First-principles data

r²SCAN run on Ba3La3InO9 [R3] finished: effective mass of electrons = 0.49 mₑ
PBEsol+D3(BJ) run on Ba2MgO3 [Immm] finished: effective mass of electrons = 0.48 mₑ
HSEsol run on InTe [R-3m], nanosheet, 3 layers thick finished: effective mass of electrons = 0.12 mₑ
r²SCAN run on KInCl3 [R3] finished: effective mass of electrons = 0.61 mₑ
rVV10 run on InAl3STe5 [Cm], at 4.5 GPa (remark: doubtful) finished: effective mass of electrons = 0.24 mₑ
r²SCAN run on Ca2LaBiO6 [P21/c] finished: effective mass of electrons = 0.90 mₑ
r2SCAN+SOC run on LaPdSb [F-43m] finished: effective mass of electrons = 0.47 mₑ
GGA-PBEsol run on MgZn4STe4 [I-4m2] finished: effective mass of electrons = 0.12 mₑ
r²SCAN run on Cs2ZnH4 [Pnma] finished: effective mass of electrons = 0.68 mₑ
r²SCAN run on KRbMgZn2Se4 [Cm] finished: effective mass of electrons = 0.23 mₑ
r2SCAN+rVV10 run on Fr2TlBiI6 [Fm-3m] finished: effective mass of electrons = 0.22 mₑ
r²SCAN run on GeSi [C2/m] finished: effective mass of electrons = 0.34 mₑ